r2SCAN meta-GGA predicts that AlPtSi (Pnma) has an E_f of -0.49 eV atom⁻¹.